First-principles data

r²SCAN gives HfTi₃N₄ (Pm3̄m) a scattering efficiency of the most intense Raman band of 0 ×10⁻⁹ per cm per sr and a summed Raman efficiency ΣS_i (all peaks) of 0 ×10⁻⁹ per cm per sr.
r2SCAN+rVV10 predicts that TmBi (Fm-3m) has a scattering efficiency of the most intense Raman band of 0 ×10⁻⁹ per cm per sr and a summed Raman efficiency ΣS_i (all peaks) of 0 ×10⁻⁹ per cm per sr.